DFT results

Crystal & Space group & Theory & Result \\
\hline
C19H16ClRh & C2 & r²SCAN+rVV10 & electron effective mass at 17° from the normal to the ab plane 6.7 m_e; electron effective mass along b 34 m_e; m$_e$* (17° from [100]) 35 m_e \\
CaAgBiS3 & P21/m & r2SCAN meta-GGA & electron effective mass along b 0.19 m_e; m$_e$* (2° from [100]) 0.54 m_e; electron effective mass at 2° from the normal to the ab plane 5.9 m_e \\
MgInAlS$_4$ & I$\bar{4}$ & r2SCAN meta-GGA & effective mass of conduction electrons within the a–b plane 0.31 m_e; electron effective mass m$_e$* along the c direction 0.40 m_e \\
PdCrO$_4$ & Cmcm & r2SCAN meta-GGA & electron effective mass m$_e$* along the c direction 1.6 m_e; electron effective mass along b 3.3 m_e; a-axis electron effective mass 4.5 m_e \\
LiAg$_3$Pt$_2$O$_6$ & C2/m & r2SCAN meta-GGA & electron effective mass along b 0.42 m_e; electron effective mass at 10° from [10$\bar{1}$] 0.48 m_e; electron effective mass at 2° from [101] 0.83 m_e \\
Rb$_4$K$_2$Be$_2$O$_5$ & C2/m & r2SCAN meta-GGA & electron effective mass at 5° from [10$\bar{1}$] 0.41 m_e; electron effective mass at 5° from [101] 0.43 m_e; electron effective mass along b 0.44 m_e \\
C10H8F3NO & P-1 & r²SCAN+rVV10 & electron effective mass at 11° from [1$\bar{1}$1] 2.9 m_e; effective electron mass along a direction 9° from [010] 3.2 m_e; CB effective mass m$_e$* at 27° from the a* direction 5.6 m_e \\
NaAgCdCl$_4$ & Imma & r²SCAN+rVV10 & a-axis electron effective mass 0.35 m_e; electron effective mass m$_e$* along the c direction 0.36 m_e; electron effective mass along b 0.39 m_e \\